We ran PBE on Mg5In [P-62m] and found that its conventional cell volume is 137.8 Å³ and its number of atoms in the cell is 6.
When Mg3Hf2TiN6 [C2/m] is calculated with HSE06, the conventional cell volume is 257.4 Å³ and the number of formula units Z is 2.
We ran r2SCAN+rVV10 on CsRbIn2F6 [Pc] and found that its unit cell volume (20 atoms) is 405.8 Å³.
We ran HSE06+D3 on Cu2TiTe2 [P-3m1] and found that its unit-cell volume (Z = 1) is 101.3 Å³.
When Mg3NP [No. 62] is calculated with PET-OMAD-S (machine-learned potential), the unit cell volume (20 atoms) is 288.5 Å³ and the volume per atom is 14.42 Å³.
We ran r²SCAN on Sr2MgReO6 [No. 225] and found that its volume of the unit cell is 490.0 Å³ and its number of formula units Z is 4.
We ran r2SCAN+rVV10 on La2YInO [No. 123] and found that its unit cell volume is 123.0 Å³ and its number of formula units Z is 1.
We ran MACE-MPA-0 (machine-learned potential) on SrCuO6I [No. 162] and found that its unit cell volume is 276.4 Å³ and its number of atoms in the cell is 18.
When La2CrNiO6 [R-3] is calculated with r²SCAN, the unit-cell volume (hexagonal axes) is 348.9 Å³ and the number of formula units Z is 3.
When YIn2N3 [No. 71] is calculated with PET-OMat-S (machine-learned potential), the volume of the conventional unit cell is 163.5 Å³ and the number of formula units Z is 2.
When Al is calculated with PBEsol, the conventional cell volume is 64.59 Å³ and the number of atoms in the cell is 4.
We ran HSE06 on ilmenite-type ZnGeO3 [R-3] and found that its cell volume V (hexagonal axes) is 296.5 Å³ and its number of atoms in the cell is 30.
We ran r²SCAN on SrIr2O5 [No. 100] and found that its conventional cell volume (16 atoms) is 198.7 Å³.
We ran PET-MAD-S 1.6 (machine-learned potential) on La2Cl3Br3 [No. 6] and found that its conventional cell volume is 233.0 Å³, its number of formula units Z is 1 and its volume per atom is 29.13 Å³.
When SrSn2Si2 [No. 164] is calculated with optB86b-vdW, the conventional cell volume is 133.6 Å³ and the number of atoms in the cell is 5.
When Zr3Ti3Sn2Si [No. 189] is calculated with r²SCAN, the unit cell volume (9 atoms) is 178.4 Å³ and the volume per atom is 19.82 Å³.